DFT results

Al3N2Sb [No. 119] by DFT (PBEsol) -> lowest zone-center optical phonon frequency (negative if imaginary) -75.29 cm-1
AlB2P2Sb [No. 156] by DFT (PBEsol) -> lowest zone-center optical phonon frequency (negative if imaginary) 92.98 cm-1